First-principles data

Formula; Symmetry; System; Theory; Remark; Surface energy [J/m2]
Sc10Ge3Te3(11-22); P-62m; -; r2SCAN+rVV10; -; 1.21
V3W2Mo3; Immm; (100) surface, 7.7 Å film; DFT-PBEsol; -; 3.65
ThNiGe3(111); P2/m; without spin polarization; DFT-r2SCAN; perhaps lowered by a distortion; 0.95
Ge5Te6(0001); R-3m; -; r2SCAN+rVV10; -; 0.18